Compound; Symmetry; Theory; Remark; Density of states within about 0.4 eV of the Fermi energy [states/eV per atom]; Spin polarization ratio near the Fermi energy [%]; Highest spin moment of any atom [μ_B]
Ba2LaNdN2; P4mm, #99; HSE12; -; 0.564; 39.50; 2.831
CoWMo6; C2/m, #12; rev-vdW-DF2; not the ground state; 0.879; -10.54; 1.362